Q: What does r2SCAN+D3(BJ) give for the (110) surface of CdCN2 (I-42d) (10.3 Å film) (remark: doubtful: it includes the strain energy of another functional's geometry)?
A: The surface energy γ is 0.39 J/m².

Task: estimate the r2SCAN meta-GGA result for Sc2Co2Ga (Immm, No. 71).
Answer: occupation n_4p per Ga atom 2.7 and occupied Ga 4p band center relative to the Fermi level -2.83 eV

Q: What does r2SCAN meta-GGA give for Zr2Pt3Al5 (Cmc21, No. 36)?
A: The G is 64.8 GPa, the Young's modulus is 170 GPa, the Poisson's ratio is 0.31, the calculated density is 8.86 g/cc, the B is 149 GPa and the A^U is 0.25.

Task: estimate the PET-OMat-S (machine-learned potential) result for RuRhPbO6 (P312, No. 149) (under 8 GPa pressure).
Answer: lowest ω_opt(Γ) (< 0 if imaginary) 58.32 cm-1

Q: What does r2SCAN+rVV10 give for K2Ce2MnSe6 (C2/m, No. 12)?
A: The Curie temp. is 23 K, the MFA critical temperature Tc is 47 K, the paramagnetic Curie temperature θp is 47 K and the magnon band width is 7.4 meV.

Q: What does r2SCAN+rVV10 give for C18H26N6O10 (P-1)?
A: The shortest H–O distance is 0.98 Å, the shortest H–N distance is 1.04 Å, the shortest C–H distance is 1.07 Å, the shortest C–O distance is 1.24 Å, the distance between nearest nitrogen atoms is 1.32 Å and the shortest C–N distance is 1.35 Å.

Q: What does r2SCAN meta-GGA give for the (10-11) facet of HfMn6Sn6 (P6/mmm, No. 191) (terminated by 2 Sn over 3 Mn)?
A: The sphere-integrated magnetic moment of the topmost manganese atoms is 3.96 Bohr magnetons.

Q: What does r2SCAN meta-GGA give for CsErP2O7 (P21/c, No. 14)?
A: The rms atomic displacement of cesium per Cartesian direction at 0 K is 0.049 Å, the rms atomic displacement of erbium per Cartesian direction at 0 K is 0.031 Å, the rms atomic displacement of phosphorus per Cartesian direction at 0 K is 0.042 Å and the rms atomic displacement of oxygen per Cartesian direction at 0 K is 0.063 Å.

Q: What does r2SCAN meta-GGA give for Y2NiZn (Amm2)?
A: The avg. Bader charge (Y) is 1.48 e, the avg. Bader charge (Ni) is -1.62 e and the avg. Bader charge (Zn) is -1.33 e.

Task: estimate the r2SCAN+rVV10 result for La6IrP2Se3 (C2/m, No. 12).
Answer: reflectance dip wavelength 740 nm and minimum reflectance of the dip 14 %

Q: What does r2SCAN meta-GGA give for GdY15O24 (C2, No. 5)?
A: The spontaneous magnetization is 0.14 T.

Q: What does r2SCAN meta-GGA give for LuBiO3 (C2/c)?
A: The Ps is 0.0 μC cm⁻².